Calculated properties

Compound; Symmetry; Method; Result
barium iridium oxide Ba3IrO6; Fm-3m, #225; MACE-MPA-0 (machine-learned potential); "conventional cell volume 710.8 Å³; number of formula units Z 4"
Mn2FeSbO6; R3; DFT-PBE; "unit cell volume (hexagonal axes) 342.6 Å³; number of formula units Z 3"
sodium lithium niobium selenide NaLiNb2Se4; P-3m1, #164; DFT-r2SCAN; "cell volume 154.5 Å³; number of formula units Z 1; volume per atom 19.31 Å³"
barium bismuth oxide Ba2Bi2O5; P21/c, #14; SevenNet-0+D3(BJ) (machine-learned potential); "cell volume (Z = 2) 338.1 Å³; volume per atom 18.78 Å³"
B2 ScCd; Pm-3m, #221; DFT (LDA); unit cell volume (Z = 1) 40.46 Å³
α-TiCr2; -; optB88-vdW; "volume of the unit cell 317.2 Å³; number of formula units Z 8; volume per atom 13.22 Å³"
Hf3Si3N8; Imm2, #44; DFT (LDA); volume of the unit cell (Z = 2) 303.5 Å³
ErCrO4; I41/a; DFT-r2SCAN; "unit cell volume 278.3 Å³; number of atoms in the cell 24; volume per atom 11.60 Å³"
CsRb4Cl5; Immm; HSE12s; cell volume (20 atoms) 757.0 Å³
nickel ruthenium silicide NiRuSi4; P4/mmm, #123; PET-OMat-S (machine-learned potential); "cell volume 85.75 Å³; number of formula units Z 1"
magnesium nickel palladium oxide Mg2NiPdO6; R3, #146; PET-OMat-S (machine-learned potential); conventional cell volume (hexagonal axes, 30 atoms) 307.2 Å³
AgNi2Ga intermetallic; P4/mmm, #123; DFT-r2SCAN; cell volume (4 atoms) 51.22 Å³